Sb2TeSe2 [Pm] was studied in rev-vdW-DF2, where its cell volume equals 301.8 Å³ and its number of formula units Z equals 2.

Within GGA-PBEsol, Ti8C3N [C222] is found to have a unit-cell volume (24 atoms) of 308.4 Å³.

PtPd2Ni4 [R3m] was studied in r²SCAN, where its cell volume V (hexagonal axes, 21 atoms) equals 270.5 Å³ and its volume per atom equals 12.88 Å³.

Pd4Cu5 [I4/mmm] was studied in r2SCAN+rVV10, where its unit cell volume (18 atoms) equals 233.3 Å³.